Computed values

| Formula | Symmetry | Functional | Energy above the convex hull [meV/atom] | Cohesive energy [eV/atom] | Density of states at the Fermi level [per eV per atom] | Sommerfeld parameter γ from the bare DOS at EF [mJ/(mol K²)] | Theoretical density [g/cm^3] |
|---|---|---|---|---|---|---|---|
| Pd2 Se3 | Pbcn | DFT-r2SCAN | 62 | 3.45 | 0.49 | 5.75 | 7.56 |